First-principles data

RbTiSn2Cl8 (P-1); r2SCAN+U+rVV10 shifted to the HSE06 gap; refractive index at long wavelengths 1.95; electronic permittivity 3.80; refractive index at 589 nm 2.01; birefringence at long wavelengths 0.094; birefringence at 589 nm 0.113; Abbe number 20
SnGeO3 (R-3); r2SCAN shifted to the HSE06 gap; refractive index at long wavelengths 1.96; electronic permittivity 3.84; refractive index at 589 nm 2.03; birefringence at long wavelengths 0.005; birefringence at 589 nm 0.001; Abbe number 18
NaDy(SO4)2·H2O (P3121); r2SCAN shifted to the HSE06 gap; refractive index at long wavelengths 1.61; electronic permittivity 2.59; refractive index at 589 nm 1.62; birefringence at long wavelengths 0.037; birefringence at 589 nm 0.039; Abbe number 78
MgW2O6 (Pmn21); r2SCAN+U shifted to the HSE06 gap; refractive index at long wavelengths 2.80; electronic permittivity 7.83; refractive index at 589 nm 2.10; birefringence at long wavelengths 0.337; birefringence at 589 nm 1.240; onset of direct absorption at 1 per μm 0.80 eV
NaSr2PuO6 (P21/c); r2SCAN shifted to the HSE06 gap; refractive index at long wavelengths 2.04; electronic permittivity 4.14; refractive index at 589 nm 2.12; birefringence at long wavelengths 0.019; birefringence at 589 nm 0.022; Abbe number 16
Ba3CaPdO6 (R-3c); r2SCAN shifted to the HSE06 gap; refractive index at long wavelengths 2.15; electronic permittivity 4.62; refractive index at 589 nm 2.24; birefringence at long wavelengths 0.060; birefringence at 589 nm 0.073; Abbe number 17
RbTlGeOSe2 (C2/m); r2SCAN+rVV10 shifted to the HSE06 gap; refractive index at long wavelengths 2.29; electronic permittivity 5.22; refractive index at 589 nm 2.45; birefringence at long wavelengths 0.227; birefringence at 589 nm 0.269; Abbe number 9.4
Rb2MnSe2 (Ibam); r2SCAN+rVV10 shifted to the HSE06 gap; refractive index at long wavelengths 2.02; electronic permittivity 4.09; refractive index at 589 nm 2.12; birefringence at long wavelengths 0.098; birefringence at 589 nm 0.123; Abbe number 13
K2PbCr2O8 (R-3m); r2SCAN shifted to the HSE06 gap; refractive index at long wavelengths 2.08; electronic permittivity 4.34; refractive index at 589 nm 2.18; birefringence at long wavelengths 0.055; birefringence at 589 nm 0.089; Abbe number 15
Cs3Sc3NpS8 (R-3m); r2SCAN+rVV10 shifted to the HSE06 gap; refractive index at long wavelengths 2.15; electronic permittivity 4.63; refractive index at 589 nm 2.23; birefringence at long wavelengths 0.120; birefringence at 589 nm 0.150; Abbe number 18
Tl2VBr6 (C2/m); r2SCAN+U+rVV10 shifted to the HSE06 gap; refractive index at long wavelengths 2.47; electronic permittivity 6.08; refractive index at 589 nm 2.40; birefringence at long wavelengths 0.136; birefringence at 589 nm 0.157; onset of direct absorption at 1 per μm 1.59 eV
K4PoSe (P4/mmm); r2SCAN shifted to the HSE06 gap with spin–orbit coupling; refractive index at long wavelengths 1.93; electronic permittivity 3.72; refractive index at 589 nm 2.14; birefringence at long wavelengths 0.017; birefringence at 589 nm 0.076; onset of direct absorption at 1 per μm 2.10 eV
SrY2IrO6 (P21/c); r2SCAN shifted to the HSE06 gap; refractive index at long wavelengths 2.14; electronic permittivity 4.58; refractive index at 589 nm 2.15; birefringence at long wavelengths 0.161; birefringence at 589 nm 0.345; onset of direct absorption at 1 per μm 1.77 eV
Eu2(C2O4)(HPO3)2·4H2O (P-1); r2SCAN shifted to the HSE06 gap; refractive index at long wavelengths 1.60; electronic permittivity 2.57; refractive index at 589 nm 1.64; birefringence at long wavelengths 0.105; birefringence at 589 nm 0.119; Abbe number 21
ordered Hg0.2Cd0.8Te (R3m); r2SCAN+rVV10 shifted to the HSE06 gap; refractive index at long wavelengths 2.84; electronic permittivity 8.08; refractive index at 589 nm 3.07; birefringence at long wavelengths 0.040; birefringence at 589 nm 0.102; onset of direct absorption at 1 per μm 1.08 eV
BaGa2SiO6 (C2/c); r2SCAN shifted to the HSE06 gap; refractive index at long wavelengths 1.69; electronic permittivity 2.86; refractive index at 589 nm 1.71; birefringence at long wavelengths 0.088; birefringence at 589 nm 0.094; Abbe number 50